{"formula": "Rh7Ga", "sg": "Fm-3m", "xc": "DFT (PBEsol)", "lowest ω_opt(Γ) (< 0 if imaginary) [cm⁻¹]": 113.2}
{"formula": "Cu4ZnO3", "sg": "P2/m", "xc": "r2SCAN meta-GGA", "cell volume per atom [A^3/atom]": 11.2}
{"formula": "SnO2(101) [P42/mnm]/MgI2(0001) [P-3m1]", "xc": "r2SCAN+rVV10", "work of separation per unit area [J m⁻²]": 0.287, "shortest interfacial contact distance [Å]": 3.16, "interface dipole potential [eV]": 0.590}
{"formula": "Sr2NiPt3Sb4", "sg": "P-4m2", "xc": "r2SCAN meta-GGA", "bare conduction-electron plasma energy Ep [eV]": 3.97, "smallest principal Drude plasma energy ħω_p [eV]": 2.88, "position of the lowest plasmon resonance [eV]": 13.96, "plasmonic FOM (−Re ε/Im ε) at 633 nm": 0.28, "αs (opaque sample) [%]": 43, "visible light transmittance of a 10 nm film [%]": 41}
{"formula": "Sr2TaVO6", "sg": "I4/m", "xc": "r2SCAN+U", "elastic constant C16 [GPa]": -2.4}
{"formula": "SiO2", "sg": "C222", "xc": "r2SCAN meta-GGA", "Kurtz–Perry effective second-harmonic generation coefficient dKP [pm/V]": 0.03, "maximum SHG coefficient d for parallel pump and harmonic polarizations [pm/V]": 0.04, "Miller's rule coefficient Δ [pm/V]": 0.034}
{"formula": "La2WO6", "sg": "Pmn21", "case": "-0.75% biaxial strain in the (001) plane", "xc": "HISS", "calculated Eg [eV]": 5.09}
{"formula": "Sr4Sn5Si2", "sg": "P2/m", "xc": "r2SCAN meta-GGA", "DOS at the Fermi level [per eV per atom]": 0.43}
{"formula": "Ca2Rh4PdSb3", "sg": "P-4m2", "xc": "r2SCAN meta-GGA", "closest Rh–Sb contact distance [Å]": 2.52, "closest Rh–Pd contact distance [Å]": 2.64, "closest Ca–Rh contact distance [Å]": 3.20}
{"formula": "TlSnCl3", "sg": "R-3", "xc": "r2SCAN+rVV10", "average Bader volume of Tl [Å^3]": 31.0, "average Bader volume of Sn [Å^3]": 28.6, "average Bader volume of Cl [Å^3]": 31.9}
{"formula": "Na5P3O10·6H2O", "sg": "P-1", "xc": "r2SCAN+rVV10", "B0 [GPa]": 38}
{"formula": "TlPHS3", "sg": "C2/m", "xc": "HSE06 hybrid DFT", "calculated min. direct gap [eV]": 3.25, "calculated E_gap with SO coupling [eV]": 3.02, "calculated minimum direct band gap with spin-orbit coupling [eV]": 3.23}
{"formula": "Pt5GaSb", "sg": "P4/mmm", "xc": "r2SCAN meta-GGA", "elastic constant C11 [GPa]": 264, "elastic constant C12 [GPa]": 166, "elastic constant C13 [GPa]": 172, "elastic constant C33 [GPa]": 279, "elastic constant C44 [GPa]": 82.9, "elastic constant C66 [GPa]": 97.8}
{"formula": "In5Ga2PSb6", "sg": "R3m", "case": "+2% biaxial strain parallel to (0001), zero out-of-plane strain", "xc": "vdW-DF2", "energy relative to the unstrained structure [meV/atom]": 6.256, "⟨σ∥⟩ (tension positive) [GPa]": 1.334}
{"formula": "Nb2Co2Ga", "sg": "P4/mbm", "xc": "r2SCAN meta-GGA", "unscreened plasma frequency [eV]": 2.48, "Fermi velocity vF (rms) [×10⁵ m/s]": 2.79, "ρλ [×10⁻¹⁶ Ω m²]": 23.5, "smallest intraband plasma frequency [eV]": 2.22, "max. plasma freq. [eV]": 2.94, "ρλ product along the best axis [×10⁻¹⁶ Ω m²]": 17.0}
{"formula": "crystalline Nb3WC4 on amorphous HfO2", "xc": "r2SCAN meta-GGA", "remark": "a learned potential made the glass", "workfunction of the detached gate metal [eV]": 3.745, "ideal work of separation with unrelaxed surfaces [J m⁻²]": 1.659}